DFT results

When delafossite AgCoO₂ [R-3m] is calculated with r2SCAN+rVV10, the conventional cell volume (hexagonal axes, Z = 3) is 129.0 Å³.
We ran r2SCAN meta-GGA on Hf4TeS [Amm2] and found that its conventional cell volume (12 atoms) is 256.2 Å³ and its volume per atom is 21.35 Å³.
We ran PET-OMat-S (machine-learned potential) on alpha-quartz-type FePO₄ [P3₁21] (remark: not the ground state) and found that its conventional cell volume (18 atoms) is 270.7 Å³ and its volume per atom is 15.04 Å³.
When MgBe₂Se₃ [Cmc2₁] is calculated with r2SCAN+rVV10, the conventional cell volume is 472.6 Å³, the number of formula units Z is 4 and the volume per atom is 19.69 Å³.
When CdZnSnSe4 [I-4] is calculated with mBEEF, the conventional cell volume (Z = 2) is 398.9 Å³.
When TaMn₂Cr₃ [Amm2] is calculated with GGA-PBEsol, the conventional cell volume is 143.9 Å³ and the number of atoms in the cell is 12.
We ran r2SCAN+U+rVV10 on TlFe(BO₃)(NO₃) [R3] and found that its conventional cell volume (hexagonal axes) is 402.0 Å³, its number of atoms in the cell is 30 and its volume per atom is 13.40 Å³.
When ZrSi₂ [P2₁/m] is calculated with BEEF-vdW, the conventional cell volume is 100.4 Å³ and the number of atoms in the cell is 6.
When La₃ZnCd₂Ga₉ [F222] is calculated with GGA-PBEsol (remark: doubtful: it relaxed to a cell whose proportions differ from the given one's by over 8%), the conventional cell volume (Z = 4) is 1216 Å³ and the volume per atom is 20.26 Å³.
We ran DFT-LDA on SrCa₂Ga [P4mm] and found that its conventional cell volume is 129.9 Å³ and its number of atoms in the cell is 4.
When Sc4NiCu [F-43m] is calculated with r2SCAN meta-GGA, the conventional cell volume is 1820 Å³ and the number of atoms in the cell is 96.
We ran PET-OMAD-S (machine-learned potential) on ZnSe [Pmmn] and found that its conventional cell volume (Z = 6) is 293.3 Å³.
We ran PET-OMat-S (machine-learned potential) on LaGaAl [P-6m2] and found that its conventional cell volume is 73.95 Å³ and its number of atoms in the cell is 3.
We ran MS-B86bl on antiperovskite Mg₃NAs [Pm-3m] and found that its conventional cell volume (Z = 1) is 76.25 Å³.
When CsCl-type CsBr [Pm-3m] is calculated with DFT-LDA, the conventional cell volume is 71.33 Å³ and the number of atoms in the cell is 2.
When CsGeCl₃ [R3m] is calculated with PET-OMAD-S (machine-learned potential), the conventional cell volume (hexagonal axes, 15 atoms) is 446.7 Å³ and the volume per atom is 29.78 Å³.
We ran MACE-MPA-0 (machine-learned potential) on V₃Ir₂ [Fmmm] and found that its conventional cell volume (Z = 4) is 268.6 Å³.
When Ta₃ZnC₂ [P6₃/mmc] is calculated with r2SCAN meta-GGA, the conventional cell volume is 158.6 Å³ and the number of formula units Z is 2.
We ran r2SCAN meta-GGA on rock-salt TiN [Fm-3m] and found that its conventional cell volume (8 atoms) is 76.27 Å³.
We ran vdW-DF3-opt2 on Hf₂ZrTiN₄ [P3m1] and found that its conventional cell volume is 89.08 Å³ and its number of formula units Z is 1.
When ZnRuTaO₆ [P4₂nm] is calculated with r2SCAN meta-GGA, the conventional cell volume is 199.6 Å³, the number of formula units Z is 2 and the volume per atom is 11.09 Å³.
We ran r2SCANh on RbKNb₂O₆ [R3m] and found that its conventional cell volume (hexagonal axes) is 397.2 Å³, its number of atoms in the cell is 30 and its volume per atom is 13.24 Å³.
When beta-Si₃N₄ is calculated with r2SCAN meta-GGA, the conventional cell volume is 145.5 Å³ and the number of formula units Z is 2.
We ran DFT-LDA on H₂Sb₂ZrO₆ [P-3m1] (remark: doubtful: it relaxed to a cell whose proportions differ from the given one's by over 8%) and found that its conventional cell volume (Z = 1) is 152.9 Å³.
When NaHg2InS4 [Cm] is calculated with AM05, the conventional cell volume (16 atoms) is 423.5 Å³.
When alpha-CdUO₄ is calculated with r2SCAN meta-GGA, the conventional cell volume (hexagonal axes, 18 atoms) is 226.4 Å³.
When MgZrIrCu [F-43m] is calculated with PET-OMat-S (machine-learned potential), the conventional cell volume (Z = 4) is 264.6 Å³.
When InBr [Cmcm] is calculated with DFT-LDA, the conventional cell volume (8 atoms) is 232.8 Å³.
We ran GGA-PBEsol on SrMgCu₂As₂ [P-3m1] and found that its conventional cell volume is 111.5 Å³ and its number of atoms in the cell is 6.
We ran r2SCAN meta-GGA on Zn₈Ti₇TcN₁₆ [P1] and found that its conventional cell volume (32 atoms) is 384.3 Å³.
When AgGaTeS [Cc] is calculated with HSE06 hybrid DFT, the conventional cell volume is 416.0 Å³ and the number of atoms in the cell is 16.
When Hg₂GeTe₂Se₂ [C2] is calculated with r2SCAN+rVV10, the conventional cell volume (Z = 2) is 415.0 Å³.